chalcostibite CuSbS2 in Pnma; BLYP; formation energy -0.25 eV/atom; vs experiment: formation enthalpy -119 kJ/mol (298 K, EMF)
AgMg3Pd(PO4)3 in Imma; r2SCAN+rVV10; formation energy -2.36 eV/atom
Nb2Ru3Zn in Cmmm; DFT (r2SCAN); formation energy -0.35 eV/atom
Sr4GaP in Cmmm; DFT (r2SCAN); formation energy -0.63 eV/atom